Simulation summary

Calculations on In1 Ni1 Ru1 Sc1 (#216) with LDA yield a volume of the unit cell of 241.7 Å³ and a number of atoms in the cell of 16.
With PBE, we obtain for Fe1 Ni1 Pd1 Pt1 (#47) a cell volume V (Z = 1) of 54.63 Å³ and a volume per atom of 13.66 Å³.
With PBE0, we obtain for Cu1 In1 S1 Se1 (#24) a unit-cell volume (Z = 4) of 366.7 Å³.
Calculations on SrBeSi (Immm) with r2SCAN+rVV10 yield a unit cell volume (12 atoms) of 258.7 Å³.
With LDA, we obtain for In1 K1 O1 Se1 (#25) a unit cell volume (Z = 1) of 98.65 Å³ and a volume per atom of 24.66 Å³.
With r2SCAN+rVV10, we obtain for Ga1 Sb1 Si1 (#109) a conventional cell volume (12 atoms) of 305.8 Å³.
With HSE06, we obtain for CsCO (I4/mmm) a volume of the unit cell (12 atoms) of 263.2 Å³.
Calculations on Ba2 Cu2 La1 O8 V1 (#123) with PBEsol yield a cell volume (14 atoms) of 176.4 Å³.